Na2TiSb2S6 (C2/m)
functional: r2SCAN shifted to the HSE06 gap
refractive index at long wavelengths: 3.56
electronic permittivity: 12.7
birefringence at long wavelengths: 1.440
birefringence at 589 nm: 1.230
onset of direct absorption at 1 per μm: 1.13 eV

monoclinic Ag4In5Ga (C2/m)
functional: r²SCAN
field gradient Vzz (Ga): -7.89 ×10²¹ V/m²
field gradient's asymmetry (Ga): 0.24
quadrupole coupling size (Ga): 32.6 MHz
highest NQR line (Ga): 16.5 MHz

trigonal BaTa2O6 (P-31m), Dy dopant on a Ba site (Dy_{Ba})
functional: r2SCAN with HSE06 band edges
zero phonon line (hole capture at charge 0): 4.38 eV
relaxation energy (hole capture at charge 0): 1.37 eV
mean phonon energy (hole capture at charge 0): 57 meV
classical barrier to nonradiative capture (hole capture at charge 0): 1.65 eV
emission peak if radiative (hole capture at charge 0): 3.01 eV
emission width at 300 K (hole capture at charge 0): 0.74 eV

K3Co2PaO6 (C2/m)
functional: r2SCAN+U
energy above hull: 58 meV/atom
density: 5.51 g/cm³
formation energy with spin-orbit coupling: -2.206 eV/atom

CaCuN (P42/mmc), Co on Cu's site, in the growth that favours it most
functional: r2SCAN with HSE06 band edges
remark: further charges may be stable
formation energy with Fermi level in mid gap: 0.05 eV

orthorhombic CdGeN2(010) slab (Pna21), outermost layer N, subsurface CdGe, from the bulk band edges
functional: r²SCAN
surface electron affinity: 4.7 eV

monoclinic ThSe3 (P21/m), hole transport
functional: HSE06+SOC
Seebeck coefficient at 900 K (doping 1e+18 per cm³): 777 μV/K
Seebeck coefficient at 900 K (doping 1e+19 per cm³): 578 μV/K
Seebeck coefficient at 900 K (doping 1e+20 per cm³): 380 μV/K
Seebeck coefficient at 900 K (doping 1e+21 per cm³): 184 μV/K

orthorhombic SrCaGe2O6 (Pmma), 2/2 SL
functional: HSE06
formation energy: -2.3 eV per atom